r2SCAN+rVV10 run on GaCaN [P4/nmm] finished: cell volume = 94.14 Å³, number of formula units Z = 2, volume per atom = 15.69 Å³
DFT (PBEsol) run on PdYGeSi [Cmcm] finished: volume of the conventional unit cell (16 atoms) = 292.4 Å³
DFT (PBEsol) run on CuRu [I4_1/amd] finished: unit cell volume (Z = 4) = 99.30 Å³, volume per atom = 12.41 Å³
r2SCAN+rVV10 run on AlAg2BSe4 [I-4] finished: conventional cell volume = 344.6 Å³, number of formula units Z = 2, volume per atom = 21.54 Å³
DFT (PBE) run on TaSiAs [P4/nmm] finished: unit cell volume = 97.86 Å³, number of formula units Z = 2
r2SCAN meta-GGA run on AgW31 [Fm-3m] finished: unit cell volume (Z = 4) = 2039 Å³, volume per atom = 15.93 Å³
r2SCAN+rVV10 run on SiSn [P6_3mc] finished: cell volume V = 108.5 Å³, number of formula units Z = 2
r2SCAN meta-GGA run on dithallium tritelluride [Pnma] finished: volume of the conventional unit cell (Z = 4) = 728.4 Å³
optB88-vdW run on Hf2TaS4Te2 [Cm] finished: conventional cell volume = 437.3 Å³, number of atoms in the cell = 18
GFN1-xTB (tight binding) run on Pt2SnTiS8 [C2/m] finished: unit cell volume (24 atoms) = 456.3 Å³
r2SCAN meta-GGA run on CrSeCl [P3m1] finished: cell volume V (Z = 1) = 68.28 Å³, volume per atom = 22.76 Å³
r2SCAN meta-GGA run on Zn3Sc3N [Fd-3m] finished: unit-cell volume (Z = 16) = 1726 Å³, volume per atom = 15.41 Å³